According to r²SCAN, copper niobium oxide (CuNbO4) (P2/c) has a cell volume V (Z = 2) of 126.2 Å³.
At the r²SCAN level, Nb4InB2P (P-6m2) shows a cell volume V of 123.2 Å³, a number of formula units Z of 1 and a volume per atom of 15.39 Å³.
According to LDA, RhNb3S6 (P6322) has a cell volume V (Z = 2) of 328.4 Å³ and a volume per atom of 16.42 Å³.
At the r2SCAN+U level, CuCoMnF6 (P42nm) shows a cell volume V of 214.6 Å³ and a number of atoms in the cell of 18.
According to r2SCAN+rVV10, WSSe (P-3m1) has a cell volume V of 116.0 Å³ and a number of atoms in the cell of 6.
According to r2SCAN+rVV10, HgIn4Te2Se (P2/m) has a cell volume V of 221.2 Å³ and a number of atoms in the cell of 8.
According to r2SCAN+rVV10, PbSnSeTe (Amm2) has a cell volume V of 240.5 Å³ and a number of atoms in the cell of 8.
According to r2SCAN+rVV10, silver molybdenum selenide (AgMo6Se6) (C2/m) has a cell volume V of 559.0 Å³ and a number of atoms in the cell of 26.
At the r²SCAN level, lutetium yttrium gallium oxide (LuY2Ga3O9) (P63cm) shows a cell volume V (Z = 2) of 363.6 Å³ and a volume per atom of 12.12 Å³.
At the GGA-PBE level, lithium niobium sulfide (LiNbS3) (R3c) shows a cell volume V (hexagonal axes) of 588.4 Å³ and a number of formula units Z of 6.
According to r²SCAN, ScVO4 (scandium vanadate) (P2/c) has a cell volume V of 122.4 Å³ and a number of atoms in the cell of 12.
According to N12, LiAgHgSiSe3Te (P1) has a cell volume V of 207.7 Å³ and a number of atoms in the cell of 8.
At the MS1 level, Ag3AuSe2 (R-3m) shows a cell volume V (hexagonal axes) of 523.8 Å³, a number of formula units Z of 3 and a volume per atom of 29.10 Å³.
According to PET-OMAD-S (machine-learned potential), ordered Ge0.9Si0.1 (R3m) has a cell volume V (hexagonal axes, 30 atoms) of 673.9 Å³.
According to MS2, elpasolite cesium silver bismuth chloride has a cell volume V of 1263 Å³ and a number of formula units Z of 4.
At the rMS-RPBEl level, the Sc-Ru-Co compound Sc4RuCo3 (P4/mmm) shows a cell volume V of 124.9 Å³ and a number of formula units Z of 1.
According to PET-OMat-S (machine-learned potential), ordered W0.4Mo0.6 (Fmmm) has a cell volume V (20 atoms) of 318.8 Å³.
According to GGA-PBEsol, Ga6P5As (P-4m2) has a cell volume V (Z = 1) of 245.8 Å³ and a volume per atom of 20.48 Å³.
At the HSE level, the V-Co compound V2Co (I4/mcm) shows a cell volume V (Z = 4) of 146.0 Å³.
According to MS2, the La-Cu-Sn compound LaCuSn (F-43m) has a cell volume V of 296.0 Å³ and a number of formula units Z of 4.
At the r²SCAN level, the Sc-Pt-Ga-Al compound ScPtGaAl (Cmc21) shows a cell volume V (16 atoms) of 272.6 Å³.
According to GFN1-xTB (tight binding), ordered Al0.5Ga0.5As (Ima2) has a cell volume V (32 atoms) of 730.1 Å³ and a volume per atom of 22.82 Å³.
According to revTPSS, barium tantalum selenide (Ba3Ta2Se9) (P21/c) has a cell volume V of 1596 Å³ and a number of formula units Z of 4.
At the GGA-PBEsol level, Ti9Mn9Al2 (P42/m) shows a cell volume V (40 atoms) of 521.2 Å³.